Calculated properties

Calculations on Cu2Se3 in P2/m with PET-MAD, harmonic, on a structure that the potential relaxed and DFT didn't yield a ratio of the lowest phonon gap's upper edge to its lower (1 if there is no gap) by a learned potential of 1.06, a zero-point energy by a learned potential of 26.4 meV per atom and a vibrational entropy at 298 K by a learned potential of 191.0 J/(mol K).